DFT results

With r2SCAN+rVV10, we obtain for P63/mcm Ti5Si3(10-10) on P4/mmm TiAlN2(001) [rock salt (100)] a work of separation (WoS) of 3.57 J/m², a minimum distance across the interface d_min of 2.17 Å and a work function of the film minus that of the substrate of 2.00 eV. With r2SCAN+rVV10, we obtain for cubic ScAl3(100) on top of tetragonal SnO(001) (remark: this method failed a lab check: work of separation) a work of separation (WoS) of 0.89 J/m². Calculations on trigonal Ag2BaS2(0001) on top of HfO2(010) (Pbca) with r2SCAN+rVV10 yield a work of separation (WoS) of 0.699 J/m², a minimum distance across the interface d_min of 2.28 Å and an interface dipole potential of -0.334 eV. Calculations on a film of Rh(001) on Li3PO4(010) with r2SCAN+rVV10 (remark: this method failed a lab check: a work of adhesion's change between two substrates) yield an interfacial cleavage energy of 0.82 J/m², a metal–substrate work of adhesion Wa (not exceeding 2σ_metal) of 0.82 J/m² and a contact angle of 137 °. With r2SCAN+rVV10, we obtain for hexagonal Ta5N6(10-10) on top of W(100) (Pm-3n) a work of separation (WoS) of 5.41 J/m², a minimum distance across the interface d_min of 2.20 Å and a work function of the film minus that of the substrate of -1.16 eV. Calculations on monoclinic LaNbO4(110) on top of rhombohedral TiNb3O6(11-20), fit 2 with r2SCAN+rVV10 yield a work of separation (WoS) of 0.793 J/m², a minimum distance across the interface d_min of 2.01 Å and an interface dipole potential of -0.643 eV. Calculations on cubic LiF(100) on top of rhombohedral InGaZnO4(11-20) with r2SCAN+rVV10 yield a work of separation (WoS) of 0.564 J/m², a minimum distance across the interface d_min of 2.05 Å and an interface dipole potential of -0.697 eV. Calculations on monoclinic SrGa4O7(100) on top of orthorhombic RuAs2(010) with r2SCAN+rVV10 yield a work of separation (WoS) of 1.38 J/m², a minimum distance across the interface d_min of 1.90 Å and an interface dipole potential of 0.15 eV. With r2SCAN+rVV10, we obtain for tetragonal Si3Ge(112) [diamond structure (110)] on top of tetragonal BaO2(001), fit 2 a work of separation (WoS) of 2.24 J/m², a minimum distance across the interface d_min of 1.60 Å and an interface dipole potential of 1.01 eV. With r2SCAN+rVV10, we obtain for tetragonal Zr2Si(001) on top of monoclinic ZrO2(11-1) (remark: this method failed a lab check: work of separation) a work of separation (WoS) of 2.38 J/m². With r2SCAN+rVV10, we obtain for trigonal IrGe4(10-11) on top of cubic ZrN(100) a work of separation (WoS) of 1.93 J/m², a minimum distance across the interface d_min of 2.51 Å and a work function of the film minus that of the substrate of 2.53 eV. With r2SCAN+rVV10, we obtain for trigonal Ni2In3(10-10) on top of monoclinic CaAl4O7(100) (remark: this method failed a lab check: work of separation) a work of separation (WoS) of 0.94 J/m².